Computed values

a-Zr0.6Al0.4O1.8 on single-layer WS2 by DFT-r2SCAN (remark: a learned potential made the glass; this method failed its lab check) -> density of the dielectric 4.509 g/cm^3, relative permittivity of the insulating film at optical frequencies 3.832
a-SiO1.45N0.36 on SiGe by DFT-r2SCAN (remark: a learned potential made the glass; this method failed its lab check) -> density of the dielectric 2.407 g/cm^3, relative permittivity of the insulating film at optical frequencies 2.474